Simulation summary

[r2SCAN+rVV10] Mo₂Te₆Ti in C2/m, monoclinic: total magnetic moment per atom = 0.00 μB/atom